junction between AlSb and In₀.₇₅Al₀.₂₅As₀.₇₅Sb₀.₂₅, (110) orientation, at the in-plane lattice constant of GaSb by HSE06 + spin-orbit coupling → conduction-band offset (In₀.₇₅Al₀.₂₅As₀.₇₅Sb₀.₂₅ minus AlSb) -1.039 eV, valence-band offset (AlSb minus In₀.₇₅Al₀.₂₅As₀.₇₅Sb₀.₂₅) 0.121 eV, theoretical bandgap of AlSb 1.433 eV, theoretical bandgap of In₀.₇₅Al₀.₂₅As₀.₇₅Sb₀.₂₅ 0.515 eV
junction between LaAlO₃ and BiAlO₃, (001) orientation, at the in-plane lattice constant of NdGaO₃ by a dielectric-dependent hybrid + spin-orbit coupling (remark: this method failed a lab check: barrier for electrons) → conduction-band offset (BiAlO₃ minus LaAlO₃) -2.035 eV
junction between InGaAs (81.25% In) and Al₀.₅₆₂₅Ga₀.₄₃₇₅As₀.₃₇₅Sb₀.₆₂₅, (001) orientation, at the in-plane lattice constant of InP by HSE06 + spin-orbit coupling → conduction-band offset (Al₀.₅₆₂₅Ga₀.₄₃₇₅As₀.₃₇₅Sb₀.₆₂₅ minus In₀.₈₁₂₅Ga₀.₁₈₇₅As) 1.16 eV, valence-band offset (In₀.₈₁₂₅Ga₀.₁₈₇₅As minus Al₀.₅₆₂₅Ga₀.₄₃₇₅As₀.₃₇₅Sb₀.₆₂₅) -0.213 eV, theoretical bandgap of In₀.₈₁₂₅Ga₀.₁₈₇₅As 0.421 eV, theoretical bandgap of Al₀.₅₆₂₅Ga₀.₄₃₇₅As₀.₃₇₅Sb₀.₆₂₅ 1.37 eV